Simulation summary

spinel zinc gallium oxide in Fd3̄m
functional: HSEsol
remark: the highest polar mode's
zone-center TO phonon frequency: 574 cm⁻¹

CsCl-type caesium bromide in Pm3̄m
functional: GGA-PBEsol
zone-center TO phonon frequency: 68.7 cm⁻¹
lab value: zone-centre TO phonon = 73 cm⁻¹ (CsCl type, infrared reflectivity oscillator fit)